DFT results

MnFeP8 in No. 9 | DFT (PBE) | unit cell volume (Z = 4): 592.0 Å³ | volume per atom: 14.80 Å³
NbWS2Se2 in Pm | GFN1-xTB (tight binding) | unit-cell volume (12 atoms): 209.6 Å³ | volume per atom: 17.47 Å³
half-Heusler TiIrSn | r2SCAN meta-GGA | unit-cell volume (Z = 4): 235.1 Å³ | volume per atom: 19.59 Å³
MgNbPd6 in No. 123 | LAK | unit cell volume (Z = 1): 130.5 Å³
TiMoSe4 in No. 74 | PET-MAD-S 1.6 (machine-learned potential) | unit cell volume (24 atoms): 508.2 Å³
CdZn3Te4 in No. 25 | PET-OMat-S (machine-learned potential) | cell volume: 249.0 Å³ | number of formula units Z: 1
FePt3 in No. 59 | r2SCAN meta-GGA | cell volume V: 117.8 Å³ | number of atoms in the cell: 8 | volume per atom: 14.72 Å³
TlGaBi2 in No. 123 | DFT (PBE) | volume of the conventional unit cell: 116.4 Å³ | number of formula units Z: 1 | volume per atom: 29.10 Å³
Ni2CuAl3 in No. 65 | DFT (PBEsol) | unit cell volume: 144.9 Å³ | number of atoms in the cell: 12
BaSrZrSnO6 in I-4 | SevenNet-l3i5 (machine-learned potential) | unit cell volume: 291.2 Å³ | number of atoms in the cell: 20
rock-salt ScS in Fm-3m | DFT-LDA | volume of the conventional unit cell (Z = 4): 132.2 Å³
MnSn4 in No. 139 | r2SCAN+rVV10 | cell volume: 250.5 Å³ | number of formula units Z: 2
Fe3Co8Pd2 in No. 12 | DFT (PBEsol) | unit-cell volume: 294.7 Å³ | number of formula units Z: 2
HfNi4Au in No. 216 | HSE06 hybrid DFT | unit-cell volume (Z = 4): 308.3 Å³
SrPt4Ga6 in No. 187 | r2SCAN meta-GGA | unit cell volume (Z = 1): 190.9 Å³
In2Te2BrI in No. 8 | r2SCAN+D3(BJ) | volume of the conventional unit cell: 454.3 Å³ | number of formula units Z: 2
CsSr2Ni2Ir4Ge2Si2As2 in No. 139 | r2SCAN meta-GGA | volume of the conventional unit cell: 600.9 Å³ | number of atoms in the cell: 30 | volume per atom: 20.03 Å³
TiV2C2 in No. 12 | vdW-DF-cx | cell volume (10 atoms): 109.4 Å³ | volume per atom: 10.94 Å³
SrNiGe2 in No. 166 | r2SCAN+rVV10 | cell volume V (hexagonal axes): 239.4 Å³ | number of formula units Z: 3
Ni6Cd2CN in No. 123 | r2SCAN meta-GGA | cell volume V: 111.5 Å³ | number of atoms in the cell: 10
Sn4C3Ge in No. 160 | rev-vdW-DF2 | cell volume V (hexagonal axes, 24 atoms): 456.3 Å³
In3Al2P4Sb in No. 160 | DFT (PBEsol) | cell volume (hexagonal axes): 746.2 Å³ | number of formula units Z: 3
LaTi2GaC in No. 123 | SCAN+rVV10 | cell volume (Z = 1): 94.19 Å³
lead-tin yellow type I (Pb2SnO4) in No. 135 | r2SCAN meta-GGA | unit cell volume: 492.2 Å³ | number of atoms in the cell: 28
Nb9B2C8 in No. 166 | r2SCAN meta-GGA | unit-cell volume (hexagonal axes): 623.0 Å³ | number of formula units Z: 3
NaTi2BrCl8 in P21/m | r2SCAN+U+rVV10 | cell volume: 604.3 Å³ | number of formula units Z: 2
Nb3TeCl7 in No. 164 | r2SCAN+D3(BJ) | volume of the conventional unit cell (22 atoms): 520.8 Å³ | volume per atom: 23.67 Å³
mercury sulfide in No. 5 | rVV10 | cell volume (12 atoms): 300.8 Å³ | volume per atom: 25.07 Å³
PTaO4 in Cmmm | DFT (PBE) | conventional cell volume: 137.1 Å³ | number of formula units Z: 2
Cs3Co2S5 in C2/m | r2SCAN meta-GGA | unit-cell volume: 1258 Å³ | number of formula units Z: 4
CuAuTe3 in No. 15 | r2SCAN meta-GGA | volume of the unit cell (40 atoms): 1145 Å³
Y3MnAu5 in No. 148 | r2SCAN+rVV10 | unit cell volume (hexagonal axes): 1124 Å³ | number of formula units Z: 6